At the r2SCAN level, tetragonal intermetallic SrAu<sub>2</sub>GaSn in P4/nmm, No. 129 shows a ρλ along the worst axis of 54.7 ×10⁻¹⁶ Ω m². According to optB88-vdW, MgHg3S2Te2 in R3m (+2% biaxial strain in the (0001) plane) has an E<sub>strain</sub> of 5.335 meV per atom and an average in-plane normal stress (+ tensile, − compressive) of 1.382 GPa.